DFT results

MgZrCl₆ in P3̄1c, at T = 300 K
functional: r²SCAN+rVV10
median mean free path (MFP) of heat-conducting phonons: 17 nm
median velocity of the phonons responsible for heat conduction: 2.1 km s⁻¹
median heat-carrier lifetime: 7.0 ps

BaIn₂Te₂S₂ in Cccm, at T = 600 K
functional: r²SCAN+rVV10
median mean free path (MFP) of heat-conducting phonons: 10 nm
median velocity of the phonons responsible for heat conduction: 1.6 km s⁻¹
median heat-carrier lifetime: 6.1 ps

Mg₁₄NiCoO₁₆ in Pmmm, at T = 600 K
functional: r²SCAN+U
median mean free path (MFP) of heat-conducting phonons: 86 nm
median velocity of the phonons responsible for heat conduction: 5.7 km s⁻¹
median heat-carrier lifetime: 16 ps

ZnCoSnO₄ in Imma, at T = 300 K
functional: r²SCAN+U
median mean free path (MFP) of heat-conducting phonons: 170 nm
median velocity of the phonons responsible for heat conduction: 3.3 km s⁻¹
median heat-carrier lifetime: 46 ps